| crystal | symmetry | functional | excess of the least direct gap over the band gap by DD-r2SCANH [eV] |
|---|---|---|---|
| RbLuO2 | R-3m | DD-r2SCANH with spin-orbit coupling | 0.22 |